We ran r2SCAN on HoCo3Ga2 (P6/mmm) and found that its enthalpy of formation is -0.3 eV per atom. We ran r2SCAN on V2Co3Ga3 (Immm) and found that its DOS at E_F is 0.39 per eV per atom. We ran PBEsol on a film with its surfaces parallel to the (001) planes of MgZr (slab thickness ca. 10 Å, Miller indices {100} referred to the underlying cubic lattice) and found that its density of states N(E) averaged over approximately E_F ± 0.2 eV is 1.395 states/eV per atom. We ran r2SCAN on the ThOs2B2 (010) surface (Fddd) (terminated by B over ThOs2) and found that its work function is 4.2 eV.